Simulation summary

PI₃ in #173 by HSE06+D3 → total spin moment 0.00 μB per formula unit
Cu₂Zn in #71 by r2SCAN → net magnetic moment 0.00 μB per formula unit
Al₂P₂SeS₇ in #81 by HSE06+D3 → total magnetic moment 0.00 μB per formula unit
Nb₂VSe₆S₃ in #11 by r²SCAN+D4 (remark: the magnetic order is undecided) → magnetic moment per formula unit 0.00 μB
BaCu₂VS₄ in #23 by HSE06 (remark: another spin order may be lower) → total spin moment 1.00 μB per formula unit
K₃PdO₂ in #62 by r2SCAN → magnetic moment 0.00 μB/formula unit
MgTe in #136 by HSEsol → magnetic moment per formula unit 0.00 μB
rock-salt BaSe by PBE → total magnetic moment per formula unit 0.00 μB
inverse trirutile Mn₂TeO₆ in #136 by PBEsol (remark: other calculations of this phase find no net moment) → net moment per formula unit 6.00 μB
SnGeF₆ in #1 by r²SCAN+rVV10 → net magnetisation per formula unit 0.00 μ_B
spinel CoCr₂O₄ by r²SCAN+rVV10 → magnetic moment per formula unit 3.00 μB
NbBS in #166 by r²SCAN+rVV10 → net magnetic moment 0.00 μB per formula unit
NdRhGe in #62 by r2SCAN (remark: 4f moments left out) → total spin moment 0.00 μB/formula unit
Y₂Ni₂Hg in #71 by r2SCAN → magnetic moment per formula unit 0.00 μB
Sc₂TiB₄H₂ in #166 by r2SCAN → magnetic moment 0.00 μB per formula unit
Ba₂SrRe₂O₉ in #166 by r2SCAN → net moment 0.00 μB/formula unit
Li2CoCl4 in Cmmm by PBE → magnetic moment 0.00 μB per formula unit
MgZrCu4 in F-43m by r2SCAN → net magnetisation per formula unit 0.00 μ_B
GdBiI6 in R3 by r²SCAN+rVV10 → magnetic moment 7.00 μB/formula unit
Ba2GdInSe5 in Cmc21 by revPBE (remark: in its own antiferromagnetic order) → magnetic moment 0.00 μB per formula unit
TlFeIrO6 in P312 by r²SCAN+U → net magnetisation per formula unit 0.00 μ_B
Ti₄S₃O₃ in #5 by r2SCAN (remark: another spin order may be lower) → magnetic moment 1.98 μB per formula unit
NaBi(CO₃)₂ in #23 by r2SCAN → total magnetic moment 0.00 μB/formula unit
InCrO2 in R-3m by optB88-vdW (remark: other calculations of this phase find no net moment) → magnetic moment 2.97 μB/formula unit
Na₃SnBi₂ in #63 by r2SCAN → net magnetisation 0.00 μB per formula unit
NiI₃ in #150 by PBEsol → net magnetisation per formula unit 0.23 μ_B
TiNb2 in P-3m1 by r²SCAN+rVV10 → total spin moment 0.00 μB per formula unit
Cs₈Cu₁₆ZrV₇Se₃₂ in #1 by r²SCAN+rVV10 → magnetic moment 0.00 μB/formula unit
K₁₆Cd₈OTe₁₅ in #2 by r²SCAN+rVV10 → magnetic moment 0.00 μB/formula unit
CaNb₂WSe₆ in #189 by r2SCAN → net magnetisation per formula unit 0.00 μ_B
V₄Se₃S₅ in #8 by HSE06+D3(BJ) (remark: another spin order may be lower) → net magnetic moment 4.14 μB per formula unit
Ti₃Mo₂Tc₂ in #166 by r2SCAN → magnetic moment per formula unit 0.00 μB